- Tl2HgSiSe4 [I-42m]: GGA-PBEsol lowest optical phonon frequency at Γ (imaginary shown as negative) 23.70 cm-1
- Cr4Ru [I4/m], -2% biaxial strain in the (001) plane: GGA-PBEsol lowest optical phonon frequency at Γ (imaginary shown as negative) 170.8 cm-1
- W2N [P6_3/mmc], (10-10) plane strained biaxially by +3%: HSE lowest optical phonon frequency at Γ (imaginary shown as negative) 51.37 cm-1
- Pd2B [C2/m]: GGA-PBEsol lowest optical phonon frequency at Γ (imaginary shown as negative) 103.4 cm-1
- CaPbSe2 [R-3m]: GGA-PBEsol lowest optical phonon frequency at Γ (imaginary shown as negative) 64.80 cm-1, κ_l,avg (300 K) 2.064 W/m·K, κ_L perpendicular to c at 300 K 2.029 W/m·K, κ_ph ∥ c at 300 K 2.134 W/m·K, lattice thermal conductivity (κ_xx + κ_yy + κ_zz)/3 at 300 K with one isotope per element 2.082 W/m·K
- L21 Co2MnGa, uniaxially strained by +4.5% along [111]: HSE (remark: doubtful) lowest optical phonon frequency at Γ (imaginary shown as negative) 144.6 cm-1
- MgZn2P2 [P-3m1]: PET-OMat-S (machine-learned potential) lowest optical phonon frequency at Γ (imaginary shown as negative) 95.23 cm-1, κ_l,avg (300 K) 2.502 W/m·K, κ_L perpendicular to c at 300 K 2.770 W/m·K, κ_ph ∥ c at 300 K 1.965 W/m·K, lattice thermal conductivity (κ_xx + κ_yy + κ_zz)/3 at 300 K with one isotope per element 2.524 W/m·K
- Au4Mn2Li3 [C2/m]: PET-OMat-S (machine-learned potential) lowest optical phonon frequency at Γ (imaginary shown as negative) 53.90 cm-1